Simulation summary

Cs₂NiO₂ in I4/mmm; r2SCAN+U+rVV10; single-crystal elastic constant C11: 36.5 GPa; single-crystal elastic constant C12: 23.3 GPa; single-crystal elastic constant C13: 22.1 GPa; single-crystal elastic constant C33: 59.5 GPa; single-crystal elastic constant C44: 7.7 GPa; single-crystal elastic constant C66: 21.3 GPa
rhombohedral CsGeBr3 in R3m, (11-20) surface, ending in Br over CsGeBr; r2SCAN+rVV10; outward shift δz of outer Br atoms with respect to mid-slab: -0.27 Å
LaCoH6 in R-3m; r2SCAN shifted to the HSE06 gap; energy at which direct absorption first reaches 1 per micrometre: 3.48 eV; calculated absorption onset energy minus bandgap: 0.30 eV; energy at which direct absorption first reaches 10 per micrometre: 3.81 eV; optical absorption coefficient for vertical transitions at a wavelength of 589 nm: 0.00 per μm; η_max of an ideal 0.5 μm thick solar cell (direct transitions only): 1.2 %
tetragonal WO₃ in P4/ncc, -3% [110] uniaxial strain; DFT-PBEsol (remark: without LO-TO splitting); ω_max(Γ): 1064 cm⁻¹
Co₁₂Ni₁₂IrAu₈ in P3̄; DFT-r2SCAN (remark: the magnetic order is undecided); maximum atomic magnetic moment μ_max: 1.99 μ_B; volume magnetization μ0M: 0.87 T; magnitude of the spin polarization at the Fermi level: 54 %; energy by which FM order is favored over the best competing order: 0.0 meV per magnetic atom
ordered In₁.₅Ga₀.₅Se₃ in R3; r2SCAN+D3(BJ)-ATM; formation energy per atom: -0.61 eV/atom
Ba4Zn3Si5 in P-6m2; DFT-r2SCAN; CIE 1976 lightness: 66; color coordinate a*: 5; CIELAB yellow-blue coordinate b*: -5; C* value in CIELAB color space: 7
DyCuPb(101̄0) surface in P6₃mc, outermost layer CuPb, subsurface 2 Dy; DFT-r2SCAN; surface energy: 1.43 J/m2